Calculated properties

Task: estimate the r2SCAN meta-GGA result for the (100) surface of BPSe4 in I-4 (11.2 Å film).
Answer: average nearest-neighbor distance 2.072 Å, film thickness t from the outermost nuclear positions 11.37 Å and separation of the closest pair of atoms 1.913 Å

Q: What does r²SCAN+rVV10 give for a-Y$_{0.83}$Si$_{0.17}$O$_{0.744}$N$_{0.561}$ (remark: a learned potential made the glass)?
A: The high-frequency relative permittivity (ε$_∞$) is 4.78 and the static permittivity ε$_s$ is 19.2.